Calculated properties

Within DFT-PBEsol, tetragonal Ca4K2RbCsAs4 in I4mm, no. 107 is found to have a conduction-band effective mass of 0.23 m0.
the Ag (111)/single-layer GaTe contact was studied in r2SCAN+rVV10, where its rigid work of separation equals 0.631 J/m^2, its interfacial separation d_int equals 2.75 angstrom and its work function Φ of the contact equals 4.28 eV.
Within hybrid DFT (HSE06), In on Cd's site in Cd4Te3S in Pmn21 (site 2a at 0 0.83 0.46) is found to have a (1+/0) donor level above the valence band of 1.62 eV and a (1+/0) donor level below the conduction band of 0.02 eV.
Within rigid-ion Morse (force field), tetragonal MgBaO2 in P4/nmm, no. 129 (at 16 GPa) is found to have a cell volume per atom of 13.3 Å³ per atom.